BaH₂O₁₀V₂Zn₃ (space group R3̄m, No. 166) | r2SCAN meta-GGA | CBM effective mass 3.60 m_e
NH₄CuPO₄·H₂O (space group P2₁/c, No. 14) | r2SCAN+U+rVV10 | theoretical band-gap energy 2.6 eV
anti-CdI2-type dititanium oxide | r2SCAN meta-GGA | elastic compliance sum S11 + S12 at 0 K 2.64 1/TPa | s13(0 K) -0.83 1/TPa | s33(0 K) 3.24 1/TPa
MnSn(BO3)2 (space group R-3) | HSE06 hybrid DFT | theoretical smallest direct band-gap energy Eg,dir 4.14 eV | theoretical SOC-corrected band gap 4.14 eV
amorphous ZrSiO4, C on Si's site | HSE06 hybrid DFT (remark: this method missed its lab check; a learned potential made the glass; only 3 of 6 sites gave a value) | σ of the vertical level E − EV over sites, q = +1 → 0 0.54 eV | σ of the vertical level E − EV over sites, q = -1 → 0 1.31 eV | σ of the vertical level E − EV over sites, q = -1 → -2 0.57 eV
TaNbSi2Sb2 (space group P4mm) | r2SCAN meta-GGA | C11 265 GPa | C12 83.9 GPa | C13 83.4 GPa | C33 271 GPa | C44 108 GPa | C66 133 GPa
Cs₂F₁₂Mg₃Mo (space group C2/m, No. 12) | r2SCAN+U shifted to the HSE06 gap | n(0) 1.50 | clamped-ion dielectric permittivity ε(∞) 2.24 | index of refraction n for 589 nm light 1.51 | long-wavelength refractive-index anisotropy 0.018 | optical birefringence at 589 nm 0.022 | photon energy at which the direct absorption coefficient reaches 1 μm⁻¹ 4.04 eV
anticotunnite lithium oxide, (100) in-plane biaxial strain of +1.5% | MN15 | theoretical minimum direct band gap 8.973 eV
Ti₂N(111) covered by Ag(001) | r2SCAN+rVV10 | reversible work per unit area to separate the interface into two free surfaces 2.26 J m-2 | work of adhesion (capped at twice the metal surface energy) 2.26 J m-2 | θc 41.9 deg | equilibrium interface separation deq 2.19 Å
GaMg₆Si (space group Amm2, No. 38) | r2SCAN meta-GGA | abs. cross section per particle volume (small sphere in water, 400–700 nm) 8.4 μm²/μm³ | abs. cross section per particle volume (small sphere in water, 700–1350 nm) 3.2 μm²/μm³
AlBa₂Ir (space group R3m, No. 160) | DFT (PBEsol) | stiffness matrix element C13 6.56 GPa | stiffness matrix element C33 19.63 GPa | stiffness matrix element C44 2.55 GPa | Poisson's ratio (Voigt–Reuss–Hill average) 0.380 | polycrystalline longitudinal sound velocity 2.141 km/s | polycrystalline shear wave velocity 0.941 km/s
Ca4Bi2Te (space group I-42d) | r2SCAN+rVV10 shifted to the HSE06 gap | theoretical absorption threshold measured from the band-gap energy 0.07 eV | photon energy at which the direct absorption coefficient reaches 10 μm⁻¹ 2.04 eV | direct-transition absorption coefficient α(589 nm) 16 per μm | photovoltaic efficiency limit of a 0.5 μm film from direct optical transitions 26.3 %
BaH₂Pd (space group R3̄m, No. 166) | vdW-DF-cx | ΘD (elastic) 159.3 K
La₂Te₅ (space group Cmcm, No. 63) | r2SCAN+rVV10 | imaginary part of the dielectric constant due to interband transitions at 3 eV 6.8 | imaginary part of the dielectric constant due to interband transitions at 5 eV 9.8
YPO4·2H2O (space group C2/c), electrons | HSE06+SOC | thermoelectric power (TEP) at 900 K with doping of 1e+18 per cubic centimetre -573 uV/K | thermoelectric power (TEP) at 900 K with doping of 1e+19 per cubic centimetre -376 uV/K | thermoelectric power (TEP) at 900 K with doping of 1e+20 per cubic centimetre -192 uV/K | thermoelectric power (TEP) at 900 K with doping of 1e+21 per cubic centimetre -72 uV/K
Al₆CuMn₅ (space group Cmmm, No. 65) | r2SCAN meta-GGA | electric field gradient Vzz at Cu 2.96 ×10²¹ V/m² | Cu-site field-gradient asymmetry parameter 0.17 | unsigned quadrupole coupling constant (QCC) of Cu 15.7 MHz | highest Cu NQR frequency 7.91 MHz
Ba₅N₅Nb (space group Pbcm, No. 57) | r2SCAN meta-GGA | C11 108 GPa | C12 43.2 GPa | C13 51.4 GPa | C22 105 GPa | C23 49.4 GPa | C33 95.1 GPa
zinc-blende ZnS (space group F4̄3m, No. 216), C dopant on a S site, growth conditions giving the lowest defect formation energy | r2SCAN with HSE06 band edges | formation energy with the Fermi level at midgap 3.76 eV
Br₄CsRb₂Tl (space group P2/m, No. 10) | r2SCAN+rVV10 shifted to the HSE06 gap | photon energy at which the direct absorption coefficient reaches 1 μm⁻¹ 4.77 eV | theoretical absorption threshold measured from the band-gap energy 0.08 eV | photon energy at which the direct absorption coefficient reaches 10 μm⁻¹ 5.27 eV | direct-transition absorption coefficient α(589 nm) 0.00 per μm | photovoltaic efficiency limit of a 0.5 μm film from direct optical transitions 0.0 %
In₂SSe₂ (space group C2/m, No. 12), interstitial S, growth conditions giving the lowest defect formation energy | r2SCAN+rVV10 with HSE06 band edges (remark: further charges may be stable; The perfect crystal gains by a distortion that a defect or a carrier set off in another calculation, so it is probably unstable at 0 K, and these numbers are for the undistorted form) | formation energy (charge +4, Fermi level at VBM) -0.43 eV | formation energy (charge +2, Fermi level at VBM) -0.53 eV | formation energy (charge 0, Fermi level at VBM) 0.22 eV | formation energy (charge -2, Fermi level at VBM) 4.23 eV
Br₃F (space group Cmc2₁, No. 36), at 2 GPa | HSE06+D3 | longest center-to-vertex distance in the F coordination polyhedron 1.865 Å | relative volume change -18.56 %
Hf3Zr3FeAl2 (space group P-62m) | r2SCAN meta-GGA | avg. Bader charge (Hf) 0.66 e | avg. Bader charge (Zr) 0.91 e | avg. Bader charge (Fe) -1.98 e | avg. Bader charge (Al) -1.37 e
MnS₆Sc₂Zr (space group R3, No. 146) | r2SCAN meta-GGA | electric field gradient Vzz at Mn 0.53 ×10²¹ V/m² | Mn-site field-gradient asymmetry parameter 0.01 | unsigned quadrupole coupling constant (QCC) of Mn 4.22 MHz | highest Mn NQR frequency 1.27 MHz | electric field gradient Vzz at Zr -0.42 ×10²¹ V/m² | Zr-site field-gradient asymmetry parameter 0.02
CaDyIr2Al (space group C2) | r2SCAN meta-GGA | magnetic moment 1.0 μB per atom
Ag₃O₇P₂ (space group Imma, No. 74) | r2SCAN meta-GGA | CBM effective mass 1.80 m_e
EuLiO₉P₃ (space group P1̄, No. 2) | r2SCAN meta-GGA | onset of opposite-spin states below the top of the valence band 5.52 eV | E_CBM(opposite spin) − E_CBM 0.14 eV
AlGaIn₂P₄ (space group P3m1, No. 156), at 2 GPa | PBEsol+SOC | volume 22 Å³/atom
FeIr₂Nb (space group P4/mmm, No. 123) | HSE06 hybrid DFT | theoretical band-gap energy 0.0 eV
AlInO₃ (space group P6₃/mmc, No. 194) | r2SCAN meta-GGA | K 208 GPa | shear modulus of elasticity 99 GPa | tensile modulus 256 GPa
Ag₃Te₄Zr (space group P4̄3m, No. 215) | r2SCAN+rVV10 | 4d orbital population per Ag atom (occupied states) 9.8 | centre of gravity of the occupied Ag 4d states with respect to the Fermi energy -4.13 eV | 4d orbital population per Zr atom (occupied states) 3.0 | centre of gravity of the occupied Zr 4d states with respect to the Fermi energy -1.85 eV | 5s orbital population per Te atom (occupied states) 1.8 | centre of gravity of the occupied Te 5s states with respect to the Fermi energy -10.72 eV
B₂Ru₃(202̄1) surface (space group P6₃/mmc, No. 194) | r2SCAN meta-GGA | WF 4.9 eV
Pm-3m TmIn3(111) on R-3m Th3N4(0001) | r2SCAN+rVV10 (remark: this method failed a lab check: work of separation) | work per unit area to separate the interface into two free surfaces 1.28 J m-2